We ran DD-RSH-CAM on a C-for-As substitution (CAs) in tetragonal BaMgAsF (P4/nmm) and found that its transition level ε(0/1+) measured from the VBM is 0.53 eV, its transition level ε(0/1+) measured down from the CBM is 2.10 eV, its transition level ε(1-/0) measured from the VBM is 1.59 eV and its transition level ε(1-/0) measured down from the CBM is 1.05 eV.
We ran r2SCAN with HSE06 band edges on a Zr-for-Sm substitution (ZrSm) in β-RbSmMo2O8 (remark: further charges may be stable; 4f levels left out) and found that its transition level ε(0/1+) measured from the VBM is 4.27 eV and its transition level ε(0/1+) measured down from the CBM is 0.84 eV.
When N on O's site in ZnInGaO4 (R3m) (site 3a at 0 0 0.1) is calculated with hybrid DFT (HSE06), the transition level ε(1-/0) measured from the VBM is 2.29 eV and the transition level ε(1-/0) measured down from the CBM is 0.74 eV.
We ran hybrid DFT (HSE06) on O vacancy in Rb2WO4 (C2/m) (site 4i at 0.17 0 0.63) and found that its transition level ε(0/2+) measured from the VBM is 3.11 eV and its transition level ε(0/2+) measured down from the CBM is 3.07 eV.
When the complex formed by a La-for-Hf substitution and a P-for-Si substitution (LaHf–PSi) in zircon-type HfSiO4 is calculated with hybrid DFT (HSE06), the transition level ε(0/1+) measured from the VBM is 0.09 eV, the transition level ε(0/1+) measured down from the CBM is 7.15 eV, the transition level ε(2-/0) measured from the VBM is 5.93 eV and the transition level ε(2-/0) measured down from the CBM is 1.31 eV.
We ran r2SCAN+rVV10 with HSE06 band edges on Li on Zn's site in AgCuZnSnTe4 (I-4) and found that its transition level ε(1-/0) measured from the VBM is 0.06 eV and its transition level ε(1-/0) measured down from the CBM is 0.38 eV.
When interstitial Bi (Bi_{i}) in orthorhombic Bi2Se3 (Pnma) is calculated with hybrid DFT (HSE06), the transition level ε(1+/3+) measured from the VBM is 1.02 eV and the transition level ε(1+/3+) measured down from the CBM is 0.51 eV.
When Sc on Ge's site in α-GeTe (R3m) is calculated with r2SCAN+rVV10 with HSE06 band edges (remark: further charges may be stable), the transition level ε(0/1+) measured from the VBM is 0.72 eV and the transition level ε(0/1+) measured down from the CBM is 0.00 eV.
When antisite N on the Si sublattice (NSi) in orthorhombic Si2(CN2)N2 (Aea2) is calculated with hybrid DFT (HSE06), the transition level ε(3-/2-) measured from the VBM is 4.30 eV and the transition level ε(3-/2-) measured down from the CBM is 1.49 eV.
When the complex formed by Au at a substitutional site and B at a substitutional site (AuSi–BSi) in Si is calculated with hybrid DFT (HSE06), the transition level ε(0/1+) measured from the VBM is 0.26 eV, the transition level ε(0/1+) measured down from the CBM is 0.88 eV, the transition level ε(1-/0) measured from the VBM is 0.56 eV, the transition level ε(1-/0) measured down from the CBM is 0.58 eV, the transition level ε(2-/1-) measured from the VBM is 1.13 eV and the transition level ε(2-/1-) measured down from the CBM is 0.01 eV.
When a C-for-O substitution (CO) in rhombohedral BaTiO3 (R3m) is calculated with r2SCAN with HSE06 band edges, the transition level ε(2-/1-) measured from the VBM is 2.69 eV and the transition level ε(2-/1-) measured down from the CBM is 1.27 eV.
We ran r2SCAN with HSE06 band edges on a Si-for-N substitution (SiN) in cubic AlN (F-43m) (remark: further charges may be stable) and found that its transition level ε(1-/0) measured from the VBM is 3.25 eV and its transition level ε(1-/0) measured down from the CBM is 1.30 eV.
We ran DFT (r2SCAN) on La on Zr's site next to Y on Zr's site in monoclinic ZrO2 (P21/c) (remark: the host may rearrange around La_Zr–Y_Zr(+1)) and found that its transition level ε(0/1+) measured from the VBM is -0.21 eV.
When Si on Hf's site in HfZrO4 (Pc) (an ordered alloy) is calculated with DFT (r2SCAN), the transition level ε(0/1+) measured from the VBM is 0.33 eV and the transition level ε(1-/0) measured from the VBM is 4.07 eV.
When a Li-for-Zn substitution (LiZn) in orthorhombic MgZnO2 (Pmc21) is calculated with DD-RSH-CAM (remark: further charges may be stable), the transition level ε(1-/0) measured from the VBM is 2.46 eV and the transition level ε(1-/0) measured down from the CBM is 3.28 eV.
We ran hybrid DFT (HSE06) on interstitial Ba in BaMo3O10 (P21/c) (remark: further charges may be stable) and found that its transition level ε(1+/2+) measured from the VBM is 3.12 eV and its transition level ε(1+/2+) measured down from the CBM is 0.65 eV.